{"formula": "Cmce FeSi2(110) on Pmn21 Cu2MgSiS4(010)", "xc": "r2SCAN+rVV10 with HSE06 band edges", "valence band discontinuity ΔEv (positive if higher in FeSi2) [eV]": 1.41, "conduction band discontinuity ΔEc (positive if higher in FeSi2) [eV]": -0.07}
{"formula": "RbSmO2 (0001) (R-3m)/BaPdS2 (110) (Cmcm) interface", "xc": "r2SCAN+rVV10 with HSE06 band edges", "remark": "4f levels left out", "valence band discontinuity ΔEv (positive if higher in RbSmO2) [eV]": 0.23, "conduction band discontinuity ΔEc (positive if higher in RbSmO2) [eV]": 3.92}
{"formula": "CdSe (100) (F-43m)/CuI (100) (F-43m) interface, coincidence cell 2", "xc": "r2SCAN+rVV10 with dielectric-dependent hybrid r2SCAN band edges", "remark": "not checked against measurements", "valence band discontinuity ΔEv (positive if higher in CdSe) [eV]": -1.12, "conduction band discontinuity ΔEc (positive if higher in CdSe) [eV]": -2.30}
{"formula": "AgAlS2 (101) (I-42d)/GaAs (110) (F-43m) interface", "xc": "r2SCAN+rVV10 with HSE06 band edges", "valence band discontinuity ΔEv (positive if higher in AgAlS2) [eV]": -1.43, "conduction band discontinuity ΔEc (positive if higher in AgAlS2) [eV]": 0.457}
{"formula": "GaSb (110) (F-43m)/ScAlO3 (001) (Pnma) interface", "xc": "r2SCAN+rVV10 with HSE06 band edges", "valence band discontinuity ΔEv (positive if higher in GaSb) [eV]": 3.82, "conduction band discontinuity ΔEc (positive if higher in GaSb) [eV]": -2.10}
{"formula": "CrN (100) (Fm-3m)/InGaP2 (100) (P-4m2) [zincblende (110)] interface", "xc": "r2SCAN+rVV10 with HSE06 band edges", "valence band discontinuity ΔEv (positive if higher in CrN) [eV]": -0.25, "conduction band discontinuity ΔEc (positive if higher in CrN) [eV]": -0.41}
{"formula": "CdTe (110) (F-43m)/RbIO3 (11-20) (R3m) interface", "xc": "r2SCAN+rVV10 with HSE06 band edges", "valence band discontinuity ΔEv (positive if higher in CdTe) [eV]": 2.41, "conduction band discontinuity ΔEc (positive if higher in CdTe) [eV]": 0.11}
{"formula": "Fm-3m PbSe(110) on R-3c PrAlO3(11-20), fit 2", "xc": "r2SCAN+rVV10 with HSE06 band edges", "remark": "4f levels left out", "valence band discontinuity ΔEv (positive if higher in PbSe) [eV]": 2.87, "conduction band discontinuity ΔEc (positive if higher in PbSe) [eV]": -2.27}
{"formula": "Ba3P4 (010) (Fdd2)/InGaN2 (100) (Pmc2_1) [wurtzite (11-20)] interface, coincidence cell 2", "xc": "r2SCAN+rVV10 with HSE06 band edges", "valence band discontinuity ΔEv (positive if higher in Ba3P4) [eV]": 0.978, "conduction band discontinuity ΔEc (positive if higher in Ba3P4) [eV]": 0.454}
{"formula": "ZnSe (100) (F-43m)/Pb2ZrTiO6 (110) (I4mm) [perovskite (100)] interface", "xc": "r2SCAN+rVV10 with HSE06 band edges", "valence band discontinuity ΔEv (positive if higher in ZnSe) [eV]": 0.68}
{"formula": "MnS (100) (Fm-3m)/Ta3I7 (001) (Cmce) interface", "xc": "r2SCAN+rVV10 with HSE06 band edges", "valence band discontinuity ΔEv (positive if higher in MnS) [eV]": 0.59, "conduction band discontinuity ΔEc (positive if higher in MnS) [eV]": 2.16}
{"formula": "P-43m Cu3TaS4(110) on P4mm BaTiO3(110), fit 2", "xc": "r2SCAN+rVV10 with HSE06 band edges", "valence band discontinuity ΔEv (positive if higher in Cu3TaS4) [eV]": 2.37, "conduction band discontinuity ΔEc (positive if higher in Cu3TaS4) [eV]": 1.94}